Calculated properties

Sr$_{2}$LaNbO$_{6}$ (#14), CB electrons / r2SCAN + SOC / maximum PF/τ at room temperature: 17 ×10¹⁰ W/(m K² s) / maximum PF/τ at 600 K: 38 ×10¹⁰ W/(m K² s) / maximum PF/τ at 900 K: 50 ×10¹⁰ W/(m K² s)
LiFeSi$_{2}$O$_{6}$ pyroxene (#14) / r2SCAN+U / minimum silicon–oxygen bond distance d$_{min}$: 1.60 angstrom / minimum iron–oxygen bond distance d$_{min}$: 1.92 angstrom / minimum lithium–oxygen bond distance d$_{min}$: 2.03 angstrom
Bi$_{2}$MnRuO$_{8}$ (#65) / r2SCAN+U / phonon contribution to the Helmholtz free energy (T = 50 K): 58 meV per atom / phonon contribution to the Helmholtz free energy (T = 100 K): 56 meV per atom / phonon contribution to the Helmholtz free energy (T = 200 K): 46 meV per atom / phonon contribution to the Helmholtz free energy (T = 298 K): 27 meV per atom / phonon contribution to the Helmholtz free energy (T = 600 K): -67 meV per atom / phonon contribution to the Helmholtz free energy (T = 1000 K): -249 meV per atom
IrPd$_{3}$Sn$_{4}$ (#6) / DFT-r2SCAN / unscreened free-carrier plasma energy ħω_p: 4.03 eV / minimum unscreened plasma energy over polarizations: 2.97 eV / energy of the lowest-lying plasmon: 15.46 eV / solar absorptance α$_{s}$ (opaque): 43 % / luminous transmittance T$_{lum}$ for a 10 nm thin film: 22 % / width of the energy range where the principal components of Re ε differ in sign: 0.00 eV
NbCr$_{2}$P (#63) / DFT-r2SCAN / modulus of elasticity in shear: 94.1 GPa / Young's modulus E: 233 GPa / Poisson's ratio ν: 0.24 / mass density: 6.82 g/cm³ / bulk modulus of elasticity: 149 GPa / universal elastic anisotropy index: 0.47
Ag6Ga (R-3m) / DFT-r2SCAN / cell volume per atom: 17.1 Å³/atom
Ca$_{2}$PdGa$_{12}$ (#123) / DFT-r2SCAN / Re(ε) at 633 nm: 1.4 / imaginary relative permittivity (2nk) at 633 nm: 31
CaZn$_{2}$(AsO$_{4}$)$_{2}$ (#2) / DFT-r2SCAN / elastic stiffness C44: 25.3 GPa / elastic stiffness C55: 34.4 GPa / elastic stiffness C66: 31.5 GPa / elastic stiffness C14: -14.2 GPa / elastic stiffness C15: 2.5 GPa / elastic stiffness C16: -5.7 GPa
Tb2S3 (Pnma), P on S's site, site 4c at 0.12 0.25 0.94 / r2SCAN with HSE06 band edges / free-to-bound emission linewidth at room temperature (hole capture in charge state -1): 0.33 eV
CdAs2 (Pna21) / r2SCAN+rVV10 / modulus of elasticity in shear: 22 GPa / Young's modulus E: 58 GPa
mercury(II) cyanamide (HgCN$_{2}$) (#14) / LMBJ / calculated band-gap energy: 3.02 eV
MgZr$_{2}$N$_{3}$(001) surface (#62), 4.8 Å thick / DFT-r2SCAN / workfunction: 2.86 eV
scandium aluminate perovskite (#62), gap: HSE06 / the Bethe-Salpeter equation (on r2SCAN's bands) / E$_{b}$^BSE (lowest singlet exciton): 0.924 eV / splitting between the lowest singlet and the lowest bright exciton: 96 meV / energy spacing from the lowest singlet exciton (S$_{1}$) to the first nondark one: 96 meV / singlet–triplet energy gap ΔE$_{ST}$: 100.9 meV
La$_{5}$RhIr$_{2}$ (#63) / DFT-r2SCAN / plasma frequency ω$_{p}$: 2.28 eV / RMS Fermi velocity: 3.20 ×10⁵ m/s / interconnect figure of merit ρλ: 33.4 ×10⁻¹⁶ Ω m² / lowest Drude plasma frequency: 1.09 eV / maximum Drude plasma frequency: 2.71 eV / resistivity scaling figure of merit ρλ for the best axis: 24.3 ×10⁻¹⁶ Ω m²
V$_{6}$O$_{5}$F$_{19}$ (#1) / r2SCAN+U+rVV10 / elastic stiffness C44: 27.9 GPa / elastic stiffness C55: 27.2 GPa / elastic stiffness C66: 36.0 GPa / elastic stiffness C14: -0.1 GPa / elastic stiffness C15: -0.2 GPa / elastic stiffness C16: -16.3 GPa
CaRh$_{3}$B$_{2}$(0001) surface (#191), top layer a half layer of Rh, then CaB$_{2}$ / DFT-r2SCAN / azimuthally averaged tensile surface stress: 0.7 N/m